When the (001) face of monoclinic Ni3Ru4 [C2/m, no. 12] (15.2 Å slab) is calculated with HSE06, the electronic DOS in a window of about ±0.2 eV centered on the Fermi energy is 0.691 states/eV per atom. We ran PBEsol on tetragonal Pd2PtW [I4/mmm, no. 139] (+3% (001) biaxial strain) and found that its electronic DOS in a window of about ±0.2 eV centered on the Fermi energy is 0.708 states/eV per atom, its Fermi velocity averaged over the Fermi surface is 4.005 10⁵ m/s, its strain-induced change in total energy is 29.58 meV/atom and its avg. in-plane stress (+ = tension) is 9.799 GPa. We ran r2SCAN-L on the (001) face of monoclinic Pd8Pt2Sn [C2/m, no. 12] (17.8 Å slab) and found that its electronic DOS in a window of about ±0.2 eV centered on the Fermi energy is 1.343 states/eV per atom. When cubic Fe2InNb [Fm-3m, no. 225] (+2% (110) biaxial strain) is calculated with revTPSS, the electronic DOS in a window of about ±0.2 eV centered on the Fermi energy is 0.264 states/eV per atom, the Fermi velocity averaged over the Fermi surface is 1.420 10⁵ m/s, the strain-induced change in total energy is 12.68 meV/atom and the avg. in-plane stress (+ = tension) is 7.333 GPa. When CSnZr2 MAX phase is calculated with mBEEF, the electronic DOS in a window of about ±0.2 eV centered on the Fermi energy is 0.387 states/eV per atom. We ran r2SCAN on tetragonal CoIr5 [P4/mmm, no. 123] and found that its electronic DOS in a window of about ±0.2 eV centered on the Fermi energy is 0.985 states/eV per atom, its DOS spin polarization near E_F is -7.12 % and its max. atomic spin moment m_s is 1.885 μ_B. We ran LDA on trigonal HfMoS6Ta [P3m1, no. 156] and found that its electronic DOS in a window of about ±0.2 eV centered on the Fermi energy is 0.387 states/eV per atom. When Co3AgAl4 [P3m1] (on the lattice of Co3CuAl4) is calculated with HSE06, the electronic DOS in a window of about ±0.2 eV centered on the Fermi energy is 0.240 states/eV per atom, the DOS spin polarization near E_F is 18.98 % and the max. atomic spin moment m_s is 1.941 μ_B. We ran HISS on tetragonal Fe4Ge2IrNi [P-4m2, no. 115] and found that its electronic DOS in a window of about ±0.2 eV centered on the Fermi energy is 0.242 states/eV per atom, its DOS spin polarization near E_F is 32.13 % and its max. atomic spin moment m_s is 3.243 μ_B. We ran GFN1-xTB (tight binding) on 1T-NbSe2 (at p = 4 GPa) and found that its electronic DOS in a window of about ±0.2 eV centered on the Fermi energy is 1.129 states/eV per atom and its Fermi velocity averaged over the Fermi surface is 2.342 10⁵ m/s. We ran HSE06 on rhombohedral Al3AsBi3In [R3m, no. 160] (fixed InAl3AsSb3 cell) and found that its electronic DOS in a window of about ±0.2 eV centered on the Fermi energy is 0.031 states/eV per atom. When hexagonal CoLa [P63/mmc, no. 194] (+0.5% (0001) biaxial strain) is calculated with HLE17, the electronic DOS in a window of about ±0.2 eV centered on the Fermi energy is 0.809 states/eV per atom, the Fermi velocity averaged over the Fermi surface is 2.257 10⁵ m/s, the DOS spin polarization near E_F is -39.90 % and the max. atomic spin moment m_s is 1.220 μ_B. We ran HSE12 on the (10-10) surface of PtAgBi2 [P-3m1] (3.8 Å film) and found that its electronic DOS in a window of about ±0.2 eV centered on the Fermi energy is 0.184 states/eV per atom. When a slab model of the (010) surface of C5Ti3V2 (t ≈ 8 Å, outermost Ti atoms replaced with Ta) is calculated with HSE06, the electronic DOS in a window of about ±0.2 eV centered on the Fermi energy is 0.307 states/eV per atom. When Y2Ir2In [Immm] (-1.5% biaxial strain in the (100) plane) is calculated with MS-PBEl, the electronic DOS in a window of about ±0.2 eV centered on the Fermi energy is 0.686 states/eV per atom, the strain-induced change in total energy is 4.936 meV/atom and the avg. in-plane stress (+ = tension) is -2.518 GPa. When a (0001) film of Fe2Co2Ge (about 12 Å thick (on the ordered crystal's own axes), with Ni for the outermost Fe) is calculated with PBEsol+SOC, the electronic DOS in a window of about ±0.2 eV centered on the Fermi energy is 0.937 states/eV per atom, the max. atomic spin moment m_s is 2.388 μ_B and the largest single-atom μ_orb (magnitude) is 0.066 μ_B. We ran optB88-vdW on the (11-20) surface of HfZrB4 [P6/mmm] (6.3 Å film) and found that its electronic DOS in a window of about ±0.2 eV centered on the Fermi energy is 0.415 states/eV per atom. When the (001) face of orthorhombic Pt2Ta [Cmcm, no. 63] (11.8 Å slab) is calculated with MS-PBEl, the electronic DOS in a window of about ±0.2 eV centered on the Fermi energy is 0.497 states/eV per atom. When hexagonal N5Ta2VZr2 [P-6m2, no. 187] is calculated with SCAN, the electronic DOS in a window of about ±0.2 eV centered on the Fermi energy is 0.398 states/eV per atom. When tetragonal Cd4SSb2 [I4/mmm, no. 139] (fixed Ca4Sb2S cell) is calculated with r2SCAN, the electronic DOS in a window of about ±0.2 eV centered on the Fermi energy is 0.474 states/eV per atom. We ran rev-vdW-DF2 on hexagonal GaPtZr [P63/mmc, no. 194] and found that its electronic DOS in a window of about ±0.2 eV centered on the Fermi energy is 0.541 states/eV per atom. When the (11-20) face of rhombohedral Ag2Co2Cu [R3m, no. 160] (4.0 Å slab) is calculated with r2SCAN, the electronic DOS in a window of about ±0.2 eV centered on the Fermi energy is 0.457 states/eV per atom, the DOS spin polarization near E_F is -34.97 % and the max. atomic spin moment m_s is 2.088 μ_B. When the (101) face of tetragonal Au5GeZn4 [P4/mmm, no. 123] (6.3 Å slab) is calculated with vdW-DF, the electronic DOS in a window of about ±0.2 eV centered on the Fermi energy is 0.367 states/eV per atom. When the (110) surface of Mg2ZrTi [P4mm] (6.3 Å film) is calculated with r2SCAN+D3(BJ), the electronic DOS in a window of about ±0.2 eV centered on the Fermi energy is 1.397 states/eV per atom. We ran r2SCAN+D3(BJ) on the (100) face of tetragonal Ir3Zn [I4/mmm, no. 139] (9.6 Å slab) and found that its electronic DOS in a window of about ±0.2 eV centered on the Fermi energy is 0.909 states/eV per atom. When tetragonal Mo4TaW5 [P4/mmm, no. 123] (+3% biaxial strain in (001), no Poisson relaxation) is calculated with r2SCAN-L (remark: doubtful), the electronic DOS in a window of about ±0.2 eV centered on the Fermi energy is 0.543 states/eV per atom. When the (11-20) surface of Co4ZnGa3 [R-3m] (10.0 Å film) is calculated with HSE06 (remark: doubtful: the cells may be in different spin or electronic states, so their differences needn't come from the stated change), the electronic DOS in a window of about ±0.2 eV centered on the Fermi energy is 0.304 states/eV per atom. We ran r2SCAN+SOC on the (110) surface of TiNb2CN2 [I4/mmm] (8.7 Å film) and found that its electronic DOS in a window of about ±0.2 eV centered on the Fermi energy is 0.387 states/eV per atom. We ran r2SCAN on the (100) face of orthorhombic CoPd5 [Cmmm, no. 65] (5.7 Å slab) and found that its electronic DOS in a window of about ±0.2 eV centered on the Fermi energy is 1.111 states/eV per atom, its DOS spin polarization near E_F is -44.51 % and its max. atomic spin moment m_s is 2.421 μ_B. When orthorhombic AuRhScZn [Pmmm, no. 47] is calculated with r2SCAN+SOC, the electronic DOS in a window of about ±0.2 eV centered on the Fermi energy is 0.450 states/eV per atom and the Fermi velocity averaged over the Fermi surface is 4.854 10⁵ m/s. We ran PBEsol on hexagonal N5Ta4V [P-6m2, no. 187] and found that its electronic DOS in a window of about ±0.2 eV centered on the Fermi energy is 0.059 states/eV per atom, its Voigt–Reuss–Hill shear modulus is 255.2 GPa, its Hill Young's modulus E_H is 618.2 GPa, its C11 is 665.6 GPa, its C12 is 204.5 GPa and its C13 is 153.9 GPa. When tetragonal CoLuSi [P4/nmm, no. 129] is calculated with LDA, the electronic DOS in a window of about ±0.2 eV centered on the Fermi energy is 0.781 states/eV per atom.